DFT results

With GGA-PBEsol, we obtain for Nb [#223] a unit cell volume (8 atoms) of 143.2 Å³ and a volume per atom of 17.90 Å³. Calculations on Ge3STe2 [Cm] with r2SCAN+rVV10 yield a unit cell volume of 301.2 Å³ and a number of atoms in the cell of 12. With r²SCAN, we obtain for AlMoZr [#63] a unit cell volume (Z = 8) of 430.1 Å³ and a volume per atom of 17.92 Å³. Calculations on Rb2PbSnF6 [P4/mmm] with SevenNet-0 (machine-learned potential) yield a unit cell volume of 222.7 Å³, a number of atoms in the cell of 10 and a volume per atom of 22.27 Å³. With SCAN, we obtain for GaN2Sc [#166] a unit cell volume (hexagonal axes) of 249.6 Å³, a number of atoms in the cell of 24 and a volume per atom of 10.40 Å³. Calculations on AgBa2O4Sc [#123] with HSE yield a unit cell volume (Z = 1) of 143.3 Å³. Calculations on IrPb2Sn2 [#30] with LAK yield a unit cell volume (Z = 2) of 273.0 Å³. With PET-OMAD-S (machine-learned potential), we obtain for AlIn5N4Sb2 [#156] a unit cell volume of 228.5 Å³ and a number of atoms in the cell of 12. With GGA-PBEsol, we obtain for CdN2Si [#122] a unit cell volume of 188.0 Å³ and a number of formula units Z of 4. Calculations on Ge4Se3TeZn4 [#156] with GGA-PBEsol yield a unit cell volume of 237.1 Å³, a number of atoms in the cell of 12 and a volume per atom of 19.76 Å³. With PET-OMAD-S+D3(BJ) (machine-learned potential), we obtain for Hf4ZrSe10 [C2/m] a unit cell volume of 676.3 Å³, a number of formula units Z of 2 and a volume per atom of 22.54 Å³. Calculations on GaO3Sc [#161] with LDA yield a unit cell volume (hexagonal axes) of 308.4 Å³ and a number of atoms in the cell of 30. Calculations on CdMg6Rh4Si4Zn [#8] with r²SCAN yield a unit cell volume of 523.7 Å³ and a number of formula units Z of 2. With r²SCAN, we obtain for MnN5Zr3 [#83] a unit cell volume (Z = 4) of 474.1 Å³ and a volume per atom of 13.17 Å³. Calculations on Mo8CrW [P-1] with GGA-PBEsol yield a unit cell volume (Z = 1) of 150.0 Å³. With rVV10, we obtain for F6HgP6Zn2 [#12] a unit cell volume of 491.4 Å³ and a number of atoms in the cell of 30.